DFT results

| Crystal | Space group | Case | Functional | Remark | Result |
|---|---|---|---|---|---|
| Ba₇Bi₂AsO₂ | I4/mmm | - | r2SCAN+rVV10 | - | interband ε2 at 3 eV 8.5; interband ε2 at 5 eV 5.8 |
| Li6PS5I | Cc | - | r2SCAN | - | E_above_hull 0.0 meV/atom; E_coh 3.45 eV/atom; mass density 2.28 g/cm^3; ΔHf (incl. SOC) -1.228 eV/atom |
| HfTiAu8Zn6 | Cmmm | +2.4% uniaxial strain along [100], other dimensions held | r2SCAN | - | DOS within ~0.4 eV of EF 0.427 states/eV per atom; E_strain 4.677 meV/atom; tension-positive uniaxial stress 3.750 GPa |
| Ni6Ga8Al | R-3 | - | r2SCAN | - | a-axis lattice constant 6.958 Å; c 14.55 Å |
| HfTiO₄ | I4̄m2 | - | r2SCAN | - | magnitude of CQ(Ti) 4.49 MHz; highest nuclear quadrupole resonance frequency of titanium 0.962 MHz |
| MnZrF₆ | R3̄ | - | r2SCAN+U | - | net spin moment 0.00 μB/atom |
| Cs₂GeOSeS | C2/m | - | r2SCAN+SOC | - | energy separation of the spin-split valence bands 0.00 meV; linear spin-splitting coefficient for holes 0.00 eV Å; conduction band spin-splitting energy 0.00 meV; conduction-band spin-splitting coefficient α 0.00 eV Å |
| La₂SeSF₂ | P2₁/m | 2 + 2 superlattice | r2SCAN | - | ΔHf -3.42 eV/atom |
| CrF4 | C2/c | - | r2SCAN+U+rVV10 | - | bulk modulus B0 26 GPa |
| FeAl₃Si₂ (001) surface | I4cm | no spin | r2SCAN | - | E_surf 1.44 J/m^2 |
| Zr₃O₃N₂ (121̄) surface | P1̄ | - | PBEsol | - | E_surf 1.02 J/m^2 |
| stibivanite-2O (VSb₂O₅) | - | - | r2SCAN+U | - | abs(m_spin) on V (SOC) 0.69 μB |
| Cs₂Li₂ZrTe₄ | C222 | - | r2SCAN+rVV10 | - | Cs-site Vzz -2.67 ×10²¹ V/m²; cesium electric field gradient (EFG) asymmetry parameter 0.71; magnitude of CQ(Cs) 0.221 MHz; highest nuclear quadrupole resonance frequency of cesium 0.045 MHz; Zr-site Vzz 0.69 ×10²¹ V/m²; zirconium electric field gradient (EFG) asymmetry parameter 0.15 |
| Rb2ZrF6 | P-3m1 | - | PBEsol | the highest polar mode's | zone-center TO phonon frequency 492 1/cm |
| PtOF₂ | Pca2₁ | Pt-site Ni (Ni_Pt) | r2SCAN+rVV10 with HSE06 band edges | further charges may be stable | zero-phonon line (ZPL) for electron capture at q = 0 1.34 eV; reorganization energy for electron capture by the q = 0 defect 0.23 eV; mean phonon energy Eph for capture of an electron by the 0 charge state 41 meV; S (Huang–Rhys, lower bound) for e⁻ capture at q = 0 5.7; classical activation energy for non-radiative electron capture by a centre of charge 0 1.31 eV; PL band maximum ħω_max for radiative capture of a CBM electron in charge state 0 1.10 eV |
| SmLuS₃ | Cmcm | - | r2SCAN | - | average Bader volume of Sm 17.6 Å3; average Bader volume of Lu 13.5 Å3; average Bader volume of S 27.2 Å3 |